Simulation summary

At the HSE06 level, Al1 Co1 Cu1 Ni1 (Pmmm, no. 47) (remark: another spin order may be lower) shows a magnetic moment per formula unit of 1.57 μB.

According to r²SCAN, Au4 Cu2 O3 (Pm, no. 6) (remark: the magnetic order is undecided) has a net magnetic moment of 1.93 μB/formula unit.

At the r²SCAN level, scandium aluminate (P6₃/mmc, no. 194) shows a total spin moment of 0.00 μB/formula unit.

According to r²SCAN, YIrF7 (P21/c) has a total magnetic moment of 0.00 μB/formula unit.

According to r²SCAN, Al2 Nb1 Zn1 (I4̄m2, no. 119) has a total magnetic moment of 0.00 μB per formula unit.

According to r²SCAN, Bi1 In1 S6 Y2 (Ibca, no. 73) has a magnetic moment per formula unit of 0.00 μB.

According to r²SCAN, B1 F7 Pb1 Sn1 (Cc, no. 9) has a magnetic moment of 0.00 μB/formula unit.

According to PBE, Co6 Lu3 Si2 (Im3̄m, no. 229) (remark: another spin order may be lower) has a total magnetic moment of 4.12 μB per formula unit.

At the r²SCAN+U level, Ni7Mn23O40 (P-1) shows a net moment of 81.00 μB/formula unit.

According to TM, Pb3 U1 (P4/mmm, no. 123) has a magnetic moment per formula unit of 0.00 μB.

At the r²SCAN level, Co1 Cr2 Ni1 (Pmmm, no. 47) shows a total magnetic moment per formula unit of 0.00 μB.

At the PBE0 level, NaSm(CO3)2 (Pmc21) (remark: 4f moments left out) shows a net magnetic moment of 0.00 μB/formula unit.

At the r²SCAN+U+rVV10 level, C₂H₁₂F₄N₂O₂V (P2₁, no. 4) shows a magnetic moment per formula unit of 1.00 μB.

According to r²SCAN, Mo1 Pd6 Ti1 (P6₃/mmc, no. 194) (remark: the magnetic order is undecided) has a total magnetic moment of 0.00 μB/formula unit.

According to r²SCAN+U, Np1 O8 Te2 Tl2 (P1̄, no. 2) has a net magnetic moment of 0.00 μB/formula unit.

At the PBE level, δ-AuSn (P6₃/mmc, no. 194) shows a net magnetic moment per formula unit of 0.00 μB.

According to r²SCAN, Ge1 Hf3 N1 (Cmcm, no. 63) has a net magnetic moment of 0.00 μB per formula unit.

According to PBE, LiEuAs (Pnma) has a total magnetic moment of 7.00 μB per formula unit.

At the r²SCAN+U level, Fe7 Lu1 O32 P8 (P1, no. 1) (remark: the magnetic order is undecided) shows a magnetic moment of 5.00 μB/formula unit.

According to r²SCAN, Al(HF2)F2 (Cccm) has a net magnetic moment per formula unit of 0.00 μB.

According to r²SCAN+rVV10, Br6 Gd1 Li3 (C2, no. 5) (remark: the magnetic order is undecided) has a net magnetic moment per formula unit of 7.0 μB.

According to r²SCAN, Cr2 Ge1 O5 (C2/c, no. 15) has a net moment of 0.00 μB per formula unit.

According to r²SCAN+rVV10, Ag1 Cl8 Pu2 Tl1 (P2/m, no. 10) has a net magnetic moment of 0.00 μB per formula unit.

According to r²SCAN+U, Fe6O5Cl8 (Cm) has a magnetic moment per formula unit of 0.00 μB.